C$_{16}$H$_{21}$NOTi (P$\bar{1}$, triclinic)
functional: r2SCAN+rVV10
electron effective mass at 14° from [111]: 41 mₑ

PaI$_{3}$Cl (C2/m, monoclinic)
functional: r2SCAN+rVV10
electron mass parallel to the b-axis: 8.3 mₑ